1. ScRh₃ (111) [Pm3̄m]/CaS (100) [Fm3̄m], fit 2: r2SCAN+rVV10 (remark: this method failed a lab check: work of separation) ideal work of separation 1.37 J/m²
2. Cd2SnSiP4 [I-4], Si vacancy: r2SCAN with HSE06 band edges unpaired-electron count n_unp at a net charge of +2 0.00, unpaired-electron count n_unp at a net charge of +1 1, unpaired-electron count n_unp at a net charge of 0 0.00, unpaired-electron count n_unp at a net charge of -1 1, unpaired-electron count n_unp at a net charge of -2 0.00
3. lanthanum iodide (LaI₃) [Cmcm], sheet, 1-layer: rVV10 cleaving energy 0.3 J/m²
4. MgGa2Te2Se2 [C2]: r2SCAN+rVV10 bulk elastic modulus 36 GPa
5. intermetallic Nb₂MoNi [P4/mmm], Ta_Nb, on 1 of 16 sublattice sites: HSE06 N(E) within ~0.4 eV of EF 0.583 states/eV per atom
6. MgZn₃S₄ (magnesium zinc sulfide) [I4̄2m], V_S: DD-RSH-CAM (+2/0) defect level above the top of the valence band 2.24 eV, (+2/0) defect level below the bottom of the conduction band 2.17 eV, (0/-1) defect level above the top of the valence band 3.97 eV, (0/-1) defect level below the bottom of the conduction band 0.44 eV, (-1/-2) defect level above the top of the valence band 4.23 eV, (-1/-2) defect level below the bottom of the conduction band 0.18 eV
7. BaTb₂S₄ (barium terbium sulfide) [Pnma], Zr_Tb, Wyckoff position 4c at (0.08, 0.25, 0.9), growth conditions giving the defect its lowest formation energy: r2SCAN+rVV10 with HSE06 band edges (remark: further charges may be stable) defect formation enthalpy with the Fermi energy at midgap -0.65 eV
8. Sc₃MoN₄ (scandium molybdenum nitride) [P2/c]: r²SCAN me* at 22° from the ab-plane normal 0.34 m_e, electron effective mass me* along the b direction 0.52 m_e, me* (22° from [100]) 2.4 m_e